DFT results

compound  space group  system  theory  cubic forces at classical thermal displacements percent of harmonic  four phonon percent of heat carrying phonons scattering  tunnelling percent of conductivity
LaCo3Cr4O12  Im-3  at 600 K  r²SCAN+U  19  6  11
BaBi2Al4O12  I4/m  temperature: 600 K  r²SCAN  19  11  24